Calculated properties

* (100) orthorhombic In2Se surface in Pnnm, orthorhombic, top layer In, then Se and In: r2SCAN+rVV10 γ_surf 0.40 J/m²
* (11-1) monoclinic RuAsSe surface in P21/c, monoclinic: r2SCAN+rVV10 (remark: may be polar) γ_surf 1.52 J/m²
* RhCo4Ga5 in P4/mmm, (110) surface, 4.1 Å film: HSE06 hybrid DFT (remark: doubtful: it includes the strain energy of another functional's geometry) γ_surf 1.08 J/m²
* (11-20) trigonal AlSb3 surface in P3m1, trigonal: r2SCAN+rVV10 γ_surf 0.55 J/m²
* (010) orthorhombic Ba3TaAs3O surface in Pnma, orthorhombic, top layer Ba, then As: r2SCAN+rVV10 γ_surf 0.66 J/m²
* (101) tetragonal CuHg2GaSe4 surface in I-42m, tetragonal: r2SCAN+rVV10 γ_surf 0.41 J/m²
* ZrNbFe4Sn2 in P4/mmm, (112) surface: r2SCAN+rVV10 γ_surf 1.89 J/m²
* (02-21) rhombohedral Ni4ZnGa6Ge2 surface in R-3m, rhombohedral, without spin polarization: r2SCAN meta-GGA γ_surf 0.88 J/m²
* (011) orthorhombic V20RuSi4C7 surface in Cmm2, orthorhombic: r2SCAN meta-GGA γ_surf 2.58 J/m²
* (210) orthorhombic KBiTc2O6 surface in Pmn21, orthorhombic: r2SCAN+rVV10 (remark: perhaps lowered by a distortion) γ_surf 1.28 J/m²
* Pb24Ti7SnO40 in P1, (1-10) surface: r2SCAN meta-GGA (remark: perhaps lowered by a distortion) γ_surf 0.54 J/m²
* (01-12) rhombohedral TiVO3 surface in R-3, rhombohedral: r2SCAN+U γ_surf 1.38 J/m²
* (01-13) trigonal CaBiTe4 surface in P-3m1, trigonal: r2SCAN meta-GGA γ_surf 0.32 J/m²
* (100) tetragonal Sr3Sn2O7 surface in I4/mmm, tetragonal, top layer Sr3Sn2O7, then Sr3Sn2O7: r2SCAN meta-GGA γ_surf 1.11 J/m²
* NaSrI3 in R-3, (10-14) surface: r2SCAN meta-GGA γ_surf 0.16 J/m²
* (103) tetragonal HfHO surface in P-4m2, tetragonal: r2SCAN+rVV10 γ_surf 1.76 J/m²
* (001) scheelite-type CaSeO4 surface: r2SCAN+rVV10 γ_surf 0.66 J/m²
* (001) tetragonal LiIn2Al2As3Se2 surface in I-4m2, tetragonal: r2SCAN+rVV10 (remark: may be polar) γ_surf 1.04 J/m²
* CuAl2-type Ta2Ni in I4/mcm, (101) surface, ending in Ta over Ni: r2SCAN meta-GGA γ_surf 3.00 J/m²
* (101) tetragonal HfTaAg surface in P4/nmm, tetragonal, 12.8 Å thick layer: DFT-LDA (remark: doubtful: it includes the strain energy of another functional's geometry) γ_surf 2.30 J/m²
* (10-17) Y2C electride surface: r2SCAN+D4 γ_surf 1.08 J/m²
* PdAu3Al in C2/m, (001) surface, 18.4 Å film: BEEF-vdW (remark: doubtful: it includes the strain energy of another functional's geometry) γ_surf 1.08 J/m²
* YMgPd in P-62m, (20-21) surface: r2SCAN meta-GGA γ_surf 1.13 J/m²
* (010) orthorhombic ZnAlON surface in Pmc21, orthorhombic: r2SCAN meta-GGA γ_surf 1.75 J/m²
* (001) tetragonal ScZrTe surface in P4/nmm, tetragonal, 7.9 Å thick layer: DFT (PBEsol) γ_surf 1.19 J/m²
* (010) rhombohedral SnGeSeTe surface in R3m, rhombohedral, 8.3 Å thick layer: r2SCAN meta-GGA (remark: doubtful: it includes the strain energy of another functional's geometry) γ_surf 0.20 J/m²
* (110) tetragonal La2Bi surface in I4/mmm, tetragonal, top layer a half-occupied layer of La, then LaBi: r2SCAN+rVV10 γ_surf 0.93 J/m²
* (100) cubic NaPF6 surface in Fm-3m, cubic: r2SCAN meta-GGA γ_surf 0.13 J/m²
* Ba3GaO in Pnma, (001) surface, ending in 2 Ba over Ba: r2SCAN+rVV10 γ_surf 0.59 J/m²
* (110) tetragonal Ca4Nd2Sn2CO surface in P4/mmm, tetragonal: r2SCAN meta-GGA γ_surf 0.95 J/m²
* (110) orthorhombic Rb2GeP2 surface in Ibam, orthorhombic: r2SCAN+rVV10 γ_surf 0.30 J/m²
* (112) orthorhombic Zr3Co3CuSnBi2 surface in Imm2, orthorhombic, without spin polarization: r2SCAN+rVV10 (remark: may be polar) γ_surf 1.86 J/m²